Calculated properties

Q: What does DFT (r2SCAN) give for CeSc2In9(BO3)12 (space group P-3) (remark: the magnetic order is undecided)?
A: The net spin moment is 0.02 μ_B/atom.

Q: What does hybrid DFT (HSE06) give for CoMn2Fe3(PO4)6 (space group P1)?
A: The magnitude of the largest Fe magnetic moment within atomic spheres is 4.00 μB, the magnitude of the largest Mn magnetic moment within atomic spheres is 3.48 μB, the magnitude of the largest Co magnetic moment within atomic spheres is 3.08 μB and the magnitude of the largest O magnetic moment within atomic spheres is 0.13 μB.

Q: What does r2SCAN+rVV10 give for C30H28N2O14Zn3 (space group P-1)?
A: The stiffness coefficient c24 is -4.9 GPa, the stiffness coefficient c25 is 0.0 GPa, the stiffness coefficient c26 is 1.0 GPa, the stiffness coefficient c34 is -12.0 GPa, the stiffness coefficient c35 is -0.1 GPa and the stiffness coefficient c36 is -7.8 GPa.

Q: What does DFT (LDA) give for La4IrO7 (space group C2/m) (at 8 GPa)?
A: The average DOS within approximately ±0.4 eV of the Fermi level is 0.230 states/eV per atom.

Task: estimate the r2SCAN+rVV10 result for Pnna SnWO4(010) deposited on R-3c RhF3(01-12).
Answer: interfacial work of separation 1.53 J/m^2 and shortest interatomic distance across the interface 2.16 Å

Task: estimate the DFT (r2SCAN) result for LaPt2Sb2 (space group P4/nmm).
Answer: Pt–Sb nearest-neighbor distance 2.60 Å and La–Pt nearest-neighbor distance 3.41 Å

Q: What does DFT (r2SCAN) give for Rb2Pd3S4 (space group Fmmm)?
A: The averaged LO-phonon energy ELO is 13 meV.

Q: What does hybrid DFT (HSE06) give for Ti2Ru3Ga(10-10) surface (space group P-3m1) (3.7 Å film) (remark: doubtful)?
A: The average DOS within approximately ±0.2 eV of the Fermi level is 0.542 states/eV per atom.